Simulation summary

With r²SCAN, we obtain for Sr₂IrCu₃Ga₄ (space group P4̄m2) a density of states within about 0.4 eV of the Fermi level of 0.463 states/eV per atom.
With WC, we obtain for the (110) surface of Nb2CrRu (space group P4/mmm) (8.7 Å film) a work function of 4.22 eV.